Computed values

Q: What does DFT (r2SCAN) give for TiWN$_3$ (space group P2/m, No. 10)?
A: The density is 8.92 g/cm³, the cohesive energy is 6.41 eV/atom and the states at Fermi level is 0.07 per eV per atom.

Task: estimate the DFT (r2SCAN) result for TaWGe (space group P$\bar{6}$2m, No. 189).
Answer: interband ε2 (3 eV) 22 and interband ε2 (5 eV) 12

Q: What does DFT (r2SCAN) give for Sr3CaSb2O9 (space group P21/c)?
A: The mean Bader basin volume (Sr) is 16.4 Å³, the mean Bader basin volume (Ca) is 10.7 Å³, the mean Bader basin volume (Sb) is 9.1 Å³ and the mean Bader basin volume (O) is 14.1 Å³.

Task: estimate the DFT (r2SCAN) result for SrY(BO$_3$)$_2$ (space group R$\bar{3}$, No. 148).
Answer: nearest neighbours (B–O) 1.37 Å, nearest neighbours (Y–O) 2.26 Å and nearest neighbours (Sr–O) 2.54 Å

Q: What does DFT (r2SCAN) give for NpAm(PO$_4$)$_2$ (space group P$\bar{1}$, No. 2)?
A: The volume is 12 Å³/atom.

Q: What does DFT (r2SCAN) give for LaMgON (space group Pca2$_1$, No. 29)?
A: The powder d is 5.05 pm/V, the largest d with pump and harmonic polarised alike is 9.00 pm/V and the Miller ratio is 0.066 pm/V.

Q: What does DFT (r2SCAN) give for YMg14Cu (space group P-6m2)?
A: The mean Bader charge (Cu) is -2.16 e.

Task: estimate the DFT (r2SCAN) result for Li3Sc(BO3)2 (space group P21/c).
Answer: hole Frohlich coupling 6.26 and mean longitudinal polar phonon 82 meV

Q: What does Stillinger-Weber (force field) give for CdZn$_7$S$_6$Se$_2$ (space group P3m1, No. 156)?
A: The elastic constant C44 is 29.91 GPa, the Poisson's ratio (Hill average) is 0.324, the longitudinal speed of sound in a polycrystal is 5.256 km/s, the transverse speed of sound in a polycrystal is 2.680 km/s and the elastic Debye temperature is 323.1 K.

Task: estimate the DFT (r2SCAN) result for Au4ZnAl2 (space group Pbam).
Answer: formation energy -0.3 eV/atom

Task: estimate the PBE0 result for N on O's site next to interstitial H in cubic Y2O3 (space group Ia-3).
Answer: binding energy (positive if they attract) (N_O(+3) + H_i(+1) → N_O–H_i(+4)) -0.64 eV, binding energy (positive if they attract) (N_O(+2) + H_i(+1) → N_O–H_i(+3)) -0.38 eV, binding energy (positive if they attract) (N_O(-1) + H_i(+1) → N_O–H_i(0)) 1.86 eV and binding energy (positive if they attract) (N_O(-1) + H_i(-1) → N_O–H_i(-2)) -0.24 eV

Q: What does DFT (r2SCAN) give for Y12Ru6In (space group Im-3)?
A: The site moments (Y) is 0.03 μB, the site moments (Ru) is 0.06 μB and the site moments (In) is -0.05 μB.

Q: What does hybrid DFT (HSE06) give for Ba2Ca2BiTe2Br (space group I4/mmm)?
A: The density is 4.792 g/cm³, the mean distance to the nearest neighbour is 3.277 Å, the lattice constant a is 6.692 Å, the lattice constant c is 13.91 Å, the mean distance from Ba to its 6 nearest neighbours is 3.390 Å and the mean distance from Ca to its 6 nearest neighbours is 3.401 Å.

Task: estimate the DFT (r2SCAN) result for LaMgNi$_2$ (space group P6$_3$/mmc, No. 194).
Answer: resistivity times mean free path along worst axis 20.3 ×10⁻¹⁶ Ω m²

Task: estimate the PET-OMat-S (machine-learned potential) result for Ba$_4$ZnCd (space group Cmmm, No. 65) (-3% (001) biaxial strain).
Answer: lowest optical phonon at the zone centre (negative if imaginary) 34.81 cm⁻¹

Q: What does r²SCAN with HSE06 band edges give for a Ni dopant on a Mg site in magnesium metasilicate ilmenite?
A: The emission width at 300 K (hole capture at charge -1) is 0.77 eV.

Q: What does r²SCAN+U+rVV10 give for RbSrMnBr$_5$ (space group C2/c, No. 15)?
A: The magnetisation is 0.20 T.

Task: estimate the DFT (r2SCAN) result for Mg$_4$Ag$_3$Zn$_2$ (space group C2/m, No. 12) (remark: metallic, and in good metals electrons carry most of the heat).
Answer: bulk over shear modulus 2.63, longitudinal sound speed 4.17 km/s, transverse sound speed 2.10 km/s, mean sound speed 2.35 km/s, Debye temperature 269 K and minimum lattice thermal conductivity 0.69 W/(m K)

Q: What does HSE12s give for Au$_7$Sn (space group Fm$\bar{3}$m, No. 225)?
A: The lowest optical phonon at the zone centre (negative if imaginary) is 35.96 cm⁻¹.

Task: estimate the r²SCAN+rVV10 result for PdGeO$_4$ (space group C2/m, No. 12) (absolute temperature 300 K).
Answer: lattice thermal conductivity within one 100 nm grain (a) 3.1 W/(m K), lattice thermal conductivity within one 100 nm grain (b) 42 W/(m K) and lattice thermal conductivity within one 100 nm grain (c) 41 W/(m K)

Task: estimate the r²SCAN+rVV10 result for Y$_6$Sb$_2$As$_3$Te (space group C2/m, No. 12).
Answer: elastic constant (C11) 172 GPa, elastic constant (C12) 25.1 GPa, elastic constant (C13) 28.8 GPa, elastic constant (C22) 138 GPa, elastic constant (C23) 63.0 GPa and elastic constant (C33) 134 GPa

Q: What does r²SCAN with HSE06 band edges give for a F dopant on an O site in silicon diphosphate (space group P6$_3$/m, No. 176) (site multiplicity 12, Wyckoff letter i, coordinates 0.06, 0.33, 0.09)?
A: The transition level above valence band (+1/-1) is 4.43 eV and the transition level below conduction band (+1/-1) is 3.76 eV.

Task: estimate the hybrid DFT (HSE06) result for F on O's site next to In on Zn's site in wurtzite ZnO (space group P63mc).
Answer: net spin moment (charge +2) 0 μB and net spin moment (charge 0) 0 μB

Task: estimate the DFT (r2SCAN) result for a Ge dopant on a S site in Cu$_3$AsS$_4$ (space group P$\bar{4}$3m, No. 215) (1-in-16 replacement).
Answer: substitution energy 1.5 eV